Calculated properties

| Compound | Space group | System | Theory | Remark | Result |
|---|---|---|---|---|---|
| HfGeO4 | Cmmm | - | HSE06 | - | a 6.473 Å; b 6.615 Å; lattice parameter c 3.040 Å; theoretical density 8.041 g/cc; average nearest-neighbor distance ⟨dNN⟩ 1.928 Å |
| MoLuGe | I4/mmm, tetragonal | - | r2SCAN | - | net magnetization 0.0 μ_B/atom |
| SnSrSe2 | Cm, monoclinic | - | r2SCAN + SOC | The undoped crystal's own electrons and holes change the coefficient by 10 μV/K or more up to 10¹⁸ per cm³ at 600 K and up to 10¹⁹ at 900 K, and the second set's often at heavier doping and lower temperature too. Those values hang on the gap, and on giving electrons and holes the same relaxation time. r2SCAN usually makes a gap too narrow. HSE06 gives these bands a gap of 0.62 eV | relaxation-time-normalized electrical conductivity of the undoped crystal at room temperature 8.5e-05 ×10¹⁸ per Ω m s; relaxation-time-normalized electrical conductivity of the undoped crystal at 600 K 0.030 ×10¹⁸ per Ω m s; relaxation-time-normalized electrical conductivity of the undoped crystal at 900 K 0.28 ×10¹⁸ per Ω m s |
| AuSc | Cmcm, orthorhombic | - | r2SCAN | - | R(450 nm) 38 %; R(550 nm) 52 %; R(633 nm) 64 %; R(650 nm) 64 % |
| WMoSSe3 | - | sheet | optB88-vdW | doubtful | electron affinity χ 4.2 eV |
| InAuS2 | R-3m, rhombohedral | - | r2SCAN | - | elastic stiffness constant C33 251.4 GPa; elastic stiffness constant C44 5.72 GPa; Poisson's ratio from the Hill-averaged bulk and shear moduli 0.392 |
| BiSc3SeTe5 | Cm, monoclinic | - | rVV10 | without LO-TO splitting | highest phonon wavenumber at q = 0 (without LO–TO splitting) 242 cm-1 |
| AgLaSrTe2S | Cmcm, orthorhombic | - | r2SCAN+rVV10 | - | distance to the convex hull 58 meV per atom; atomization energy per atom 4.52 eV per atom; theoretical density 5.88 g/cc; formation energy with SOC -1.615 eV per atom |